When the zinc chloride ZnCl2 [No. 58] is calculated with PET-MAD-S 1.6 (machine-learned potential), the volume of the conventional unit cell (Z = 2) is 125.5 Å³.